Simulation summary

1. LiCu3Re6Te3S8 in R-3c: DFT-r2SCAN modulus of elasticity in shear 21 GPa, Young modulus 55 GPa
2. Sc4 Se3 Si1 in No. 139: DFT-r2SCAN modulus of elasticity in shear 55.9 GPa, Young modulus 138 GPa, transverse contraction ratio 0.23, theoretical density 4.52 g/cc, bulk modulus −V(∂P/∂V) 84.7 GPa, A_U 0.54
3. Ga1 Ir2 La2 in No. 71: DFT-r2SCAN modulus of elasticity in shear 26.2 GPa, Young modulus 72.8 GPa, transverse contraction ratio 0.39, theoretical density 10.9 g/cc, bulk modulus −V(∂P/∂V) 107 GPa, A_U 1.1
4. Ni1 Si2 Ti2 in No. 12: DFT-r2SCAN modulus of elasticity in shear 80 GPa, Young modulus 207 GPa
5. Be1 Li2 S4 Si1 in No. 7: r2SCAN+rVV10 modulus of elasticity in shear 29 GPa, Young modulus 73 GPa
6. La2 Os3 Rh1 in No. 194: DFT (LDA) modulus of elasticity in shear 30 GPa, Young modulus 85 GPa
7. As1 Te3 in No. 65: r2SCAN+rVV10 modulus of elasticity in shear 13.9 GPa, Young modulus 39.0 GPa, transverse contraction ratio 0.40, theoretical density 6.66 g/cc, bulk modulus −V(∂P/∂V) 62.8 GPa, A_U 5.4
8. Ir2 Rh1 in No. 71: DFT-r2SCAN modulus of elasticity in shear 215 GPa, Young modulus 535 GPa, transverse contraction ratio 0.24, theoretical density 19.2 g/cc, bulk modulus −V(∂P/∂V) 349 GPa, A_U 0.20